Calculated properties

r2SCAN run on Cu6Si2Sr [P4/mmm] finished: worst-axis ρ0λ = 17.2 ×10⁻¹⁶ Ω m²
r2SCAN run on Co2NiPdAl4 [R-3m] finished: worst-axis ρ0λ = 13.4 ×10⁻¹⁶ Ω m², spin polarization of the current = 64 %
r2SCAN run on Cu5In7Sc [Imm2] finished: worst-axis ρ0λ = 20.9 ×10⁻¹⁶ Ω m²
r2SCAN run on MgPd5Zn6 [Immm] finished: worst-axis ρ0λ = 13.4 ×10⁻¹⁶ Ω m²
r2SCAN run on MnPtZn2 [Pmmn] finished: worst-axis ρ0λ = 44.2 ×10⁻¹⁶ Ω m²
r2SCAN run on AgPdTe2 [Pmma] finished: worst-axis ρ0λ = 21.6 ×10⁻¹⁶ Ω m²